DFT results

1. InTa(PO4)2(SO4) (Cc): r2SCAN shifted to the HSE06 gap b-axis refractive index at 589 nm 1.68, n(589 nm) at 17° from c 1.68, RI at 589 nm (vibration direction 48° from a) 1.71
2. triclinic C12H12BrPS (No. 2): r2SCAN+rVV10 shifted to the HSE06 gap RI at 589 nm (vibration direction 28° from b) 1.78, RI at 589 nm (vibration direction 54° from a) 1.85, RI at 589 nm (vibration direction 37° from a) 2.04
3. monoclinic RaHfP2O8 (No. 12): r2SCAN shifted to the HSE06 gap b-axis refractive index at 589 nm 1.66, RI at 589 nm (vibration direction 31° from a) 1.67, n(589 nm) at 35° from c 1.70
4. orthorhombic RuAgLi2F8 (No. 65): r2SCAN shifted to the HSE06 gap refractive index along the a axis at 589 nm 1.65, b-axis refractive index at 589 nm 4.22, refractive index nc at 589 nm 0.09
5. Na2VBr4 (Cmmm): r2SCAN+U+rVV10 shifted to the HSE06 gap refractive index along the a axis at 589 nm 1.76, b-axis refractive index at 589 nm 1.77, refractive index nc at 589 nm 1.79
6. Ca6Si2O (P21/c): r2SCAN shifted to the HSE06 gap b-axis refractive index at 589 nm 3.67, RI at 589 nm (vibration direction 53° from a) 3.78, n(589 nm) at 18° from c 3.77
7. orthorhombic cobalt phosphoselenide (No. 61): r2SCAN shifted to the HSE06 gap refractive index along the a axis at 589 nm 5.28, b-axis refractive index at 589 nm 5.30, refractive index nc at 589 nm 5.26
8. rhombohedral PuZn3Cs2F12 (No. 166): r2SCAN shifted to the HSE06 gap refractive index for 589 nm light polarised normal to the c axis 1.54, refractive index nc at 589 nm 1.51
9. trigonal Ru2CoSr3O9 (No. 164): r2SCAN+U shifted to the HSE06 gap refractive index for 589 nm light polarised normal to the c axis 3.61, refractive index nc at 589 nm 3.64
10. trigonal TiYbSbO6 (No. 149): r2SCAN shifted to the HSE06 gap refractive index for 589 nm light polarised normal to the c axis 1.96, refractive index nc at 589 nm 1.88
11. monoclinic manganese orthoarsenate (No. 14): r2SCAN+U shifted to the HSE06 gap b-axis refractive index at 589 nm 1.81, n(589 nm) at 20° from c 1.82, RI at 589 nm (vibration direction 46° from a) 1.84
12. rhombohedral ScBi2NaO6 (No. 146): r2SCAN shifted to the HSE06 gap refractive index for 589 nm light polarised normal to the c axis 2.58, refractive index nc at 589 nm 2.68
13. tetragonal YInP2O8 (No. 119): r2SCAN shifted to the HSE06 gap refractive index for 589 nm light polarised normal to the c axis 1.74, refractive index nc at 589 nm 1.81
14. triclinic antimony(III) azide (No. 2): r2SCAN+rVV10 shifted to the HSE06 gap RI at 589 nm (vibration direction 33° from a) 2.02, n(589 nm) at 53° from c 2.30, RI at 589 nm (vibration direction 24° from b) 2.42
15. triclinic AuNaH3 (No. 2): r2SCAN+rVV10 shifted to the HSE06 gap RI at 589 nm (vibration direction 26° from b) 2.05, n(589 nm) at 52° from c 2.56, RI at 589 nm (vibration direction 29° from a) 2.89
16. orthorhombic GaNi2YSr2O7 (No. 46): r2SCAN+U shifted to the HSE06 gap refractive index along the a axis at 589 nm 1.98, b-axis refractive index at 589 nm 2.00, refractive index nc at 589 nm 1.99
17. trigonal PuNaKBr6 (No. 163): r2SCAN+rVV10 shifted to the HSE06 gap refractive index for 589 nm light polarised normal to the c axis 1.91, refractive index nc at 589 nm 1.88
18. LiTl2MnF6 (I4/mmm): r2SCAN+U shifted to the HSE06 gap refractive index for 589 nm light polarised normal to the c axis 1.85, refractive index nc at 589 nm 1.77
19. triclinic SnPbLi2Cl8 (No. 2): r2SCAN+rVV10 shifted to the HSE06 gap RI at 589 nm (vibration direction 28° from b) 1.85, n(589 nm) at 34° from c 1.91, RI at 589 nm (vibration direction 44° from a) 1.94
20. monoclinic Cd2CaTeO6 (No. 14): r2SCAN shifted to the HSE06 gap refractive index at 589 nm normal to the ab plane 1.97, refractive index along the a axis at 589 nm 1.99, b-axis refractive index at 589 nm 1.99
21. Ac2NiOsO8 (P-1): r2SCAN+U shifted to the HSE06 gap n(589 nm) at 15° from c 2.39, RI at 589 nm (vibration direction 11° from b) 3.39, refractive index at 589 nm nearly normal to the bc plane 3.67
22. tetragonal dipotassium tetrachloroplatinate (No. 123): r2SCAN+rVV10 shifted to the HSE06 gap refractive index for 589 nm light polarised normal to the c axis 1.83, refractive index nc at 589 nm 1.66; vs measured: refractive index = 1.683 (at 589 nm, in the basal plane), refractive index = 1.557 (at 589 nm, along c)
23. tetragonal Ag2La2O2TeSe (No. 99): r2SCAN shifted to the HSE06 gap refractive index for 589 nm light polarised normal to the c axis 2.94, refractive index nc at 589 nm 2.92
24. hexagonal yttrium indate (No. 194): r2SCAN shifted to the HSE06 gap refractive index for 589 nm light polarised normal to the c axis 1.98, refractive index nc at 589 nm 1.96
25. tetragonal CuYSe2 (No. 113): r2SCAN shifted to the HSE06 gap refractive index for 589 nm light polarised normal to the c axis 3.11, refractive index nc at 589 nm 2.98
26. C12H8O3S (P-1): r2SCAN+rVV10 shifted to the HSE06 gap RI at 589 nm (vibration direction 22° from a) 1.59, RI at 589 nm (vibration direction 26° from b) 2.01, n(589 nm) at 39° from c 2.10
27. monoclinic In2ScK3O6 (No. 12): r2SCAN shifted to the HSE06 gap refractive index at 589 nm normal to the ab plane 1.84, b-axis refractive index at 589 nm 1.93, refractive index along the a axis at 589 nm 1.93
28. monoclinic C9H6O4Zn (No. 14): r2SCAN+rVV10 shifted to the HSE06 gap RI at 589 nm (vibration direction 28° from a) 1.75, b-axis refractive index at 589 nm 1.79, n(589 nm) at 31° from c 2.00
29. BaAu2O2 (I41/amd): r2SCAN shifted to the HSE06 gap + SOC refractive index for 589 nm light polarised normal to the c axis 2.67, refractive index nc at 589 nm 2.64
30. monoclinic C7H14AgF3O3S4Si (No. 4): r2SCAN+rVV10 shifted to the HSE06 gap b-axis refractive index at 589 nm 1.72, RI at 589 nm (vibration direction 27° from a) 1.73, n(589 nm) at 29° from c 1.76
31. trigonal Al4Ga2O9 (No. 165): r2SCAN shifted to the HSE06 gap refractive index for 589 nm light polarised normal to the c axis 1.80, refractive index nc at 589 nm 1.78
32. monoclinic HgBa2O2Br2 (No. 12): r2SCAN+rVV10 shifted to the HSE06 gap b-axis refractive index at 589 nm 1.93, refractive index approximately perpendicular to (001) at a wavelength of 589 nm 1.94, RI at 589 nm (vibration direction 3° from a) 2.00